Computed values

Compound; Space group; Case; Theory; Remark; Result
cubic ZrRu (100) deposited on fcc Au (100); -; -; r2SCAN+rVV10; -; "ideal work of separation (W_sep) 3.85 J m⁻²; shortest distance across the interface 2.76 Å; Φ(ZrRu) − Φ(Au) -0.964 eV"
GeSb; C2/m; for T = 300 K; r2SCAN+rVV10; -; "median group velocity of heat-carrying phonons along the direction of highest thermal conductivity 1.5 km s⁻¹; median τph (heat carriers, highest-κ direction) 33 ps"
rock-salt SrSe; Fm-3m; electrons; HSE06+SOC; -; "Seebeck coefficient α for a doping density of 1e+18/cm³ at 600 K -576 μV K⁻¹; Seebeck coefficient α for a doping density of 1e+19/cm³ at 600 K -379 μV K⁻¹; Seebeck coefficient α for a doping density of 1e+20/cm³ at 600 K -191 μV K⁻¹; Seebeck coefficient α for a doping density of 1e+21/cm³ at 600 K -57 μV K⁻¹"
HfSSe/WTeS van der Waals heterostructure; -; -; r2SCAN+rVV10; -; "binding energy Eb 15.69 meV/Å²; interlayer spacing 3.416 Å; interlayer dipole step 0.005 eV"
Br5Cs2Li3; C2/m; -; r2SCAN+rVV10 shifted to the HSE06 gap; -; "long-wavelength index of refraction 1.71; optical dielectric constant 2.92; optical constant n at 589 nm 1.74; static electronic birefringence 0.011; birefringence Δn at 589 nm 0.012; Abbe value 39"
CdCu2GeS2Se2; C2; -; r2SCAN+SOC; The undoped crystal's own electrons and holes change the coefficient by 10 μV/K or more up to 10¹⁸ per cm³ at 600 K and up to 10¹⁹ at 900 K, and the second set's often at heavier doping and lower temperature too. Those values, of which some even have their sign reversed, hang on the gap, and on giving electrons and holes the same relaxation time. r2SCAN usually makes a gap too narrow. HSE06 gives these bands a gap of 1.18 eV; "intrinsic thermopower along the third most conductive direction at 300 K -599 μV K⁻¹; intrinsic thermopower along the third most conductive direction at 600 K -261 μV K⁻¹; intrinsic thermopower along the third most conductive direction at 900 K -162 μV K⁻¹"
Bi2In4PSb; P-4m2; -; r2SCAN+D4; -; calculated band gap Eg 0.00 eV
GeO8Sn7; P4mm; Al_Sn (site 3 of 5), 1 in every 14 substituted; r2SCAN+rVV10; -; substitution energy E_sub -1.42 eV
AgLaOTe; P4/nmm; -; r2SCAN meta-GGA; -; "calculated volume deformation potential of the minimum direct band gap -3.51 eV; incompressibility K 65.5 GPa"
N4Sc5Zr; C2/m; -; r2SCAN with the coupling to phonons; -; γ (r2SCAN, with SOC correction if any) 8.13 mJ/(mol K²)
(010) La4N2SSe2 surface; C2/m; outermost layer La4N2SSe2, subsurface La4N2SSe2; r2SCAN meta-GGA; -; surface formation energy 1.03 J m⁻²
AsLi4S8Y3; R-3m; -; r2SCAN meta-GGA; -; "average atomic basin volume of lithium from Bader analysis 3.9 Å^3; average atomic basin volume of yttrium from Bader analysis 14.0 Å^3; average atomic basin volume of arsenic from Bader analysis 15.8 Å^3; average atomic basin volume of sulfur from Bader analysis 30.4 Å^3"
CsH4LiN2O6S2; P-1; -; r2SCAN meta-GGA; -; bulk modulus B 19 GPa
inverse perovskite Ba3PbO; Pm-3m; -; r2SCAN+rVV10; -; "Vzz at the Ba nucleus -12.0 ×10²¹ V/m²; EFG asymmetry parameter η at the Ba site 0.00; magnitude of CQ(Ba) 68.6 MHz; maximum barium nuclear quadrupole resonance (NQR) frequency 34.3 MHz; Vzz at the Pb nucleus 0.00 ×10²¹ V/m²; Vzz at the O nucleus 0.00 ×10²¹ V/m²"
GeNb12Sn3; Pmmm; -; r2SCAN meta-GGA; -; calculated SOC-corrected band gap 0.00 eV
Cs2AgPdF6; Fm-3m; -; r2SCAN meta-GGA; -; "Vzz at the Cs nucleus 0.00 ×10²¹ V/m²; Vzz at the Ag nucleus 0.00 ×10²¹ V/m²; Vzz at the Pd nucleus 0.00 ×10²¹ V/m²; Vzz at the F nucleus 16.3 ×10²¹ V/m²; EFG asymmetry parameter η at the F site 0.00"